cubic manganese hexafluorozirconate by PET-OMat-S (machine-learned potential) => volume of the conventional unit cell 576.6 Å³, number of atoms in the cell 32
Ge$_2$SSe (R$\bar{3}$m) by SCAN+rVV10 => unit cell volume (hexagonal axes, 12 atoms) 247.7 Å³
ThZrSb (P4/nmm) by r2SCAN+rVV10 => cell volume V 161.4 Å³, number of formula units Z 2, volume per atom 26.90 Å³
Mg$_3$Y$_6$CuNi$_2$ (Cmmm) by MACE-MPA-0 (machine-learned potential) => volume of the conventional unit cell 570.6 Å³, number of atoms in the cell 24, volume per atom 23.78 Å³
La4Cu2O4(SO4)Se2 (Ccce) by HSEsol => unit cell volume 1055 Å³, number of formula units Z 4
La$_2$RuTiO$_6$ (R$\bar{3}$) by PET-OMat-S (machine-learned potential) => unit cell volume (hexagonal axes) 373.2 Å³, number of formula units Z 3, volume per atom 12.44 Å³
Sn$_3$Si$_2$Ge$_3$ (Cm) by SCAN => conventional cell volume 423.1 Å³, number of formula units Z 2
KLuF4 (Cmcm) by r2SCAN+rVV10 => conventional cell volume (24 atoms) 444.7 Å³, volume per atom 18.53 Å³
In$_2$Ga$_3$AlP$_6$ (P$\bar{4}$m2) by GFN1-xTB (tight binding) => unit-cell volume (12 atoms) 279.6 Å³
Rh3IrAl4 (P4/mmm) by TM => cell volume 105.6 Å³, number of formula units Z 1
Cu2 F6 U1 (P321, #150) by SevenNet-0 (machine-learned potential) => volume of the conventional unit cell (9 atoms) 116.5 Å³, volume per atom 12.94 Å³
RbKLi2S2 (P4mm) by DFT (PBEsol) => cell volume 131.7 Å³, number of formula units Z 1, volume per atom 21.94 Å³
Sc$_{24}$CrSe$_{24}$S$_{23}$ (P1) by DFT (r2SCAN) => volume of the conventional unit cell (Z = 1) 1516 Å³
1T-chromium ditelluride (P$\bar{3}$m1) by optB88-vdW => cell volume V 78.45 Å³, number of atoms in the cell 3
Ru3Sn7 (Im-3m) by DFT-LDA => cell volume 796.8 Å³, number of atoms in the cell 40
Li4OBrCl (Cmcm) by DFT-LDA => cell volume 367.3 Å³, number of formula units Z 4, volume per atom 13.12 Å³
Au$_3$GaTe$_4$ (I$\bar{4}$2m) by DFT (r2SCAN) => conventional cell volume (Z = 2) 479.3 Å³
Ge$_3$Si$_{11}$ (R3m) by DFT (r2SCAN) => volume of the conventional unit cell (hexagonal axes, Z = 3) 867.1 Å³
anti-ReO3 copper nitride by MS2 => unit cell volume (4 atoms) 53.80 Å³
VCoSi (F$\bar{4}$3m) by DFT (PBEsol) => unit cell volume 155.3 Å³, number of formula units Z 4
Ga3AlP4 (Amm2) by DFT (PBE) => conventional cell volume 334.0 Å³, number of atoms in the cell 16, volume per atom 20.88 Å³
CsHg$_2$ (Imma) by DFT (PBEsol) => unit cell volume 424.0 Å³, number of formula units Z 4, volume per atom 35.33 Å³
K$_6$ZnCdH$_{10}$ (I$\bar{4}$2m) by DFT (r2SCAN) => cell volume V (36 atoms) 646.7 Å³
cadmium oxide (CdO) (P3m1) by DFT (r2SCAN) => unit cell volume (Z = 6) 195.6 Å³, volume per atom 16.30 Å³
AgInSn (Pmc21) by PET-OMat-S (machine-learned potential) => conventional cell volume (6 atoms) 145.1 Å³
Cs$_3$Ga$_3$Sb$_2$AsH$_3$ (R3) by LAK => conventional cell volume (hexagonal axes, 36 atoms) 1028 Å³
NbAgCo$_4$ (F$\bar{4}$3m) by DFT (PBEsol) => volume of the conventional unit cell (24 atoms) 292.2 Å³, volume per atom 12.17 Å³
CaHfPt$_2$Al (I$\bar{4}$m2) by DFT (r2SCAN) => cell volume 206.3 Å³, number of atoms in the cell 10
Ca$_3$NdMn$_2$O$_8$ (P4mm) by PBE+U => unit cell volume (14 atoms) 175.7 Å³
Cs$_4$In$_2$S$_5$ (P$\bar{1}$) by r2SCAN+rVV10 => volume of the unit cell (22 atoms) 754.2 Å³, volume per atom 34.28 Å³
C$_{13}$H$_{13}$Cl$_3$CuN$_4$O$_2$ (P$\bar{1}$) by r2SCAN+rVV10 => unit-cell volume (72 atoms) 752.4 Å³
Cd15PdO8Te8 (C2) by DFT (r2SCAN) => volume of the conventional unit cell (64 atoms) 1502 Å³